DFT results

crystal & symmetry & case & theory & result \\
\hline
NiRh$_3$Co$_4$ & P4mm & -2.25% strain applied along the [110] axis & r2SCAN & near-Fermi-level density of states (DOS, window half-width ≈ 0.2 eV) 1.033 states/eV per atom; degree of spin polarisation around E$_F$ -32.08 %; maximum local spin moment 1.993 μ_B \\
Hf2Pd2Al & P4/mbm & - & r2SCAN & average Bader charge of Hf 1.68 e; average Bader charge of Pd -1.82 e; average Bader charge of Al 0.28 e \\
CdHg5Se2Te4 & Cm & at 1 GPa & Stillinger-Weber (force field) & lowest Γ-point phonon frequency excluding acoustic modes (imaginary reported as negative) 37.68 1/cm \\
ZnCoO$_3$ & C2/c & - & r²SCAN+U & ΔE$_{hull}$ 164 meV/atom; ρ 5.73 g/cm^3 \\
(NH$_4$)$_2$Fe$_3$(P$_2$O$_7$)$_2$·2H$_2$O & P2$_1$/c & - & r²SCAN+U+rVV10 & effective density of states in the valence band at room temperature 1.6e+21 cm^-3; valence-band separation E$_{v1}$ − E$_{v2}$ within the VBM spin channel 0.02 eV \\
Ta5Ga2Sn & Fmmm & - & r2SCAN & Fermi-level density of states 0.61 per eV per atom \\
Nb4Mo3Rh & Pmmm & - & r2SCAN & Nb 4d projected DOS at the Fermi level (states/eV per Nb atom) 0.44; Mo 4d projected DOS at the Fermi level (states/eV per Mo atom) 0.71; Rh 4d projected DOS at the Fermi level (states/eV per Rh atom) 0.63 \\
In$_2$SbSe & P4/mmm & - & r²SCAN+rVV10 & ρ 6.85 g/cm^3; ΔE vs. competing phases 65 meV/atom; atomisation energy per atom 3.06 eV/atom; total DOS at the Fermi energy 0.29 per eV per atom \\
MnIrZn$_2$ & I4/mmm & - & r2SCAN & CIELAB lightness 77; a* -2; CIE 1976 b* coordinate -5; metric chroma C*$_{ab}$ 5 \\
ScMgPt$_2$ & Cmmm & - & r2SCAN & Fermi-level DOS including spin-orbit effects 0.39 per eV per atom; E$_{coh}$ with spin-orbit coupling 5.07 eV/atom \\
CuScHfS$_4$ & Imma & holes in the valence band & HSE06 + spin-orbit coupling & Seebeck coefficient at 600 K and a carrier concentration of 1e+18 cm⁻³ 618 μV/K; Seebeck coefficient at 600 K and a carrier concentration of 1e+19 cm⁻³ 422 μV/K; Seebeck coefficient at 600 K and a carrier concentration of 1e+20 cm⁻³ 237 μV/K; Seebeck coefficient at 600 K and a carrier concentration of 1e+21 cm⁻³ 88 μV/K \\
BiAmO3 & C2/m & - & r2SCAN & distance between the nearest bismuth and oxygen atoms 2.14 Å; distance between the nearest americium and oxygen atoms 2.33 Å \\